When Mo₆Fe₆LaSr₁₁O₃₆ (No. 1) is calculated with r2SCAN+U, the electron effective mass along the a axis is 0.65 mₑ.